Ir3InAl2 (space group P4/mmm) by DFT (r2SCAN) → ε$_2$ at 0.5 eV excluding the intraband (Drude) term 41, ε$_2$ at 0.75 eV excluding the intraband (Drude) term 28, ε$_2$ at 1 eV excluding the intraband (Drude) term 20, ε$_2$ at 1.25 eV excluding the intraband (Drude) term 14, ε$_2$ at 1.5 eV excluding the intraband (Drude) term 12, ε$_2$ at 2 eV excluding the intraband (Drude) term 14